At the r2SCAN+rVV10 level, Al2O3-doped SiO2 glass (6.4 mol% Al2O3) (remark: a learned potential made the glass; the cells have voids) shows a S_vib at room temperature of 1.67 k_B per atom and a vibrational zero-point energy of 104 meV per atom.
According to r²SCAN, Zr65N35 glass (remark: a learned potential made the glass; some cells are partly ordered) has a S_vib at room temperature of 3.10 k_B per atom and a vibrational zero-point energy of 49.5 meV per atom.
According to r2SCAN+rVV10, Hf0.8Lu0.2O0.76N0.76 glass (remark: a learned potential made the glass) has a S_vib at room temperature of 2.62 k_B per atom and a vibrational zero-point energy of 65.3 meV per atom.
At the r2SCAN+rVV10 level, Si0.05C0.95 glass (mass density 3.284 g cm⁻³) (remark: a learned potential made the glass) shows a S_vib at room temperature of 0.477 k_B per atom and a vibrational zero-point energy of 165 meV per atom.
According to r²SCAN, glassy Fe56Ni20Nb16Co8 (remark: a learned potential made the glass; some cells are partly ordered) has a S_vib at room temperature of 3.73 k_B per atom and a vibrational zero-point energy of 34.8 meV per atom.
According to r2SCAN+rVV10, amorphous La58Hf42 oxynitride with 30% N (remark: a learned potential made the glass) has a S_vib at room temperature of 2.97 k_B per atom and a vibrational zero-point energy of 55.8 meV per atom.
At the r2SCAN+rVV10 level, amorphous Si91B9 oxynitride with 24% N (remark: a learned potential made the glass) shows a S_vib at room temperature of 1.52 k_B per atom and a vibrational zero-point energy of 109 meV per atom.
According to r2SCAN+rVV10, Se48Te47Ge5 glass (remark: a learned potential made the glass) has a S_vib at room temperature of 5.72 k_B per atom and a vibrational zero-point energy of 20.6 meV per atom.
According to r2SCAN+rVV10, Se77S13P10 glass (remark: a learned potential made the glass) has a S_vib at room temperature of 4.96 k_B per atom and a vibrational zero-point energy of 29.9 meV per atom.
At the r2SCAN+rVV10 level, Se39S31Ge23As7 glass (remark: a learned potential made the glass) shows a S_vib at room temperature of 4.37 k_B per atom and a vibrational zero-point energy of 34.4 meV per atom.
At the r2SCAN+rVV10 level, amorphous Sb27Ge17Se56 (remark: a learned potential made the glass) shows a S_vib at room temperature of 5.18 k_B per atom and a vibrational zero-point energy of 23.9 meV per atom.
According to r2SCAN+rVV10, Ge28Te28Se25Sb19 glass (remark: a learned potential made the glass) has a S_vib at room temperature of 5.41 k_B per atom and a vibrational zero-point energy of 21.8 meV per atom.
According to r2SCAN+rVV10, an amorphous solid of 12.2% Y2O3, 22.0% Al2O3, 65.8% SiO2 by moles (remark: a learned potential made the glass) has a S_vib at room temperature of 1.82 k_B per atom and a vibrational zero-point energy of 93.2 meV per atom.
According to r2SCAN+rVV10, amorphous In50Si30W20 oxide (remark: a learned potential made the glass) has a S_vib at room temperature of 2.38 k_B per atom and a vibrational zero-point energy of 77.7 meV per atom.
At the r2SCAN+rVV10 level, amorphous Si17Te83 (remark: a learned potential made the glass) shows a S_vib at room temperature of 5.60 k_B per atom and a vibrational zero-point energy of 23.6 meV per atom.
According to r2SCAN+rVV10, Si0.67La0.28Al0.05O1.36N0.32 glass (remark: a learned potential made the glass) has a S_vib at room temperature of 1.98 k_B per atom and a vibrational zero-point energy of 91.3 meV per atom.